Computed values

vdW-DF2 predicts that trigonal Ca2In2S5 (P-3m1) (-0.8% (0001) biaxial strain) has a minimum optical phonon frequency ω_min at the Γ point (imaginary modes negative) of 26.35 cm^-1.

MACE-MPA-0 (machine-learned potential) gives hexagonal Mg4IrAgGe2 (P-6m2) a formation energy per atom of -0.2 eV/atom.

r2SCAN+rVV10 predicts that orthorhombic Ir2GeTe (Pmc21) has a mass per unit volume of 13.78 g/cc, a ΔE vs. competing phases of 266 meV/atom, a cohesive energy E_c of 5.47 eV/atom and an electronic DOS g(E_F) of 0.46 per eV per atom.

HSE06 + spin-orbit coupling gives the interface of indium phosphide with InGaP (81.25% In) grown on In0.6875Ga0.3125As(001) an E_c(second layer) - E_c(first layer) of 0.0448 eV, an E_v(first layer) - E_v(second layer) of -0.0845 eV, a calculated energy gap of the first layer of 1.27 eV and a calculated energy gap of the second layer of 1.23 eV.

r2SCAN gives C migration by the interstitial mechanism in Ga2O3 (β-phase, charge 0) (remark: this method missed its lab check) a migration energy barrier in the [0 1 0] direction of 1.81 eV.

r2SCAN gives tetragonal MnNi2Cu (P4/mmm) a volume-normalized absorption cross section of a small nanosphere in water (400–700 nm) of 14 μm²/μm³ and a volume-normalized absorption cross section of a small nanosphere in water (700–1350 nm) of 4.8 μm²/μm³.

r2SCAN+rVV10 gives tetragonal AgInSiSe4 (I-4) a c_v at 298 K of 0.287 J/(g K).

r2SCAN predicts that tetragonal Na4BeAlSi4O12Cl (I-4) has a refractive index for light polarized perpendicular to the c axis of 1.498 and a refractive index for light polarized along the c axis of 1.501. Experiment gives it a refractive index of 1.496 (tugtupite, at 589 nm, in the basal plane) and a refractive index of 1.502 (tugtupite, at 589 nm, along c).

r2SCAN+rVV10 predicts that tetragonal SrTiN2(001) with an orthorhombic Ru2Si(001) overlayer has a smallest cross-interface atomic separation of 1.87 Å and a potential step due to the interface dipole of 3.34 eV.

r2SCAN+rVV10 gives RbLiIn2I8 (P-3) an In-site field-gradient asymmetry parameter of 0.00, an abs(C_Q) for In of 6.37 MHz and a highest-frequency In NQR line of 1.06 MHz.

r2SCAN predicts that tetragonal HoBi2O4Br (P4/mmm) has an average Bader volume per Ho atom of 12.7 Å3, an average Bader volume per Bi atom of 20.1 Å3, an average Bader volume per O atom of 13.2 Å3 and an average Bader volume per Br atom of 32.7 Å3.

HSE06 gives tetragonal TaCo4Al5 (P4/mmm) (remark: doubtful: it includes the strain energy of another functional's geometry) a formation energy per atom of -0.4 eV/atom.

PET-OMat-S (machine-learned potential) predicts that orthorhombic RuCoCu2Al2 (Fmm2) (remark: doubtful: it relaxed to a cell whose proportions differ from the given one's by over 8%) has a formation energy per atom of 0.0 eV/atom.

r2SCAN predicts that Ag2Zn3Al3 (C2/m) has a bare conduction-electron plasma energy E_p of 7.14 eV, a smallest principal value of unscreened ħω_p of 4.93 eV, an energy of the lowest-lying plasmon of 12.85 eV, a −ε′/ε″ (633 nm) of 0.57, a solar absorptance at zero transmittance of 22 % and a fraction of daylight transmitted by a 10-nm-thick film of 12 %.

r2SCAN gives hexagonal Zr5MnBi3 (P-62m) a calculated bandgap energy of 0.0 eV.

r2SCAN gives monoclinic SrRhPb (C2/m) an electric field gradient V_zz at Sr of -5.29 ×10²¹ V/m², a Sr-site field-gradient asymmetry parameter of 0.17, an abs(C_Q) for Sr of 39.0 MHz, a highest-frequency Sr NQR line of 6.48 MHz, an electric field gradient V_zz at Rh of 6.08 ×10²¹ V/m² and a Rh-site field-gradient asymmetry parameter of 0.11.

r2SCAN+rVV10 with HSE06 band edges gives Pnma YCuS2(100) on Fm-3m KCl(100) an E_v(film) - E_v(substrate) of 2.45 eV and an E_c(film) - E_c(substrate) of -1.49 eV.

PBEsol gives rhombohedral CaSnSe2 (R-3m) a minimum optical phonon frequency ω_min at the Γ point (imaginary modes negative) of 67.86 cm^-1.

r2SCAN+rVV10 predicts that monoclinic Tl3AcU2Te6 (C2/m) has a density of states effective mass for electrons of 2.2 m_0, an effective density of states in the conduction band at 300 K of 8e+19 cm^-3, an energy distance to the next-lowest conduction band with the same spin orientation of 0.01 eV, a hole effective mass of 2.0 m_0, a valence-band density-of-states effective mass of 6.5 m_0 and an effective density of states at the valence band edge at 300 K of 4.2e+20 cm^-3.

r2SCAN gives orthorhombic TaNbVMo (Imm2) a perceptual lightness L* of 80, a CIELAB a* (+ red, − green) of 1, a b* (CIELAB color) of 1 and a CIELAB chroma C* of 1.

r2SCAN predicts that tetragonal La2MgCu2 (P4/mbm) has an unscreened plasma frequency of 3.4 eV, an rms electron speed at E_F of 0.34 ×10⁶ m/s, an electron–phonon coupling-weighted log-average phonon energy ħω_log of 9.0 meV, an Allen–Dynes root-mean-square phonon frequency ω_2 of 11 meV, an EPC constant λ × second moment of the phonon energy ⟨ω²⟩ of 94 meV² and a phonon energy ħω where cumulative λ(ω) reaches λ/2 of 8.8 meV.

OFR2 gives tetragonal SrCa2Zn (P4/mmm) a mean atomic volume of 35 Å³ per atom.

r2SCAN+rVV10 gives glassy Al0.86Ti0.14O1.57 (remark: a learned potential made the glass; this method failed its lab check; its conductivities tend to be low) an Allen–Feldman thermal conductivity κ_AF at T = 100 K of 0.563 W/(m K), an Allen–Feldman thermal conductivity κ_AF at T = 150 K of 0.906 W/(m K), an Allen–Feldman thermal conductivity κ_AF at T = 200 K of 1.17 W/(m K), an Allen–Feldman thermal conductivity κ_AF at T = 250 K of 1.37 W/(m K), an Allen–Feldman thermal conductivity κ_AF at T = 400 K of 1.71 W/(m K) and an Allen–Feldman thermal conductivity κ_AF at T = 500 K of 1.81 W/(m K).

r2SCAN predicts that cubic Ba3Bi4O12 (Im-3m) has a perceptual lightness L* of 36, a CIELAB a* (+ red, − green) of -3, a b* (CIELAB color) of -8 and a CIELAB chroma C* of 9.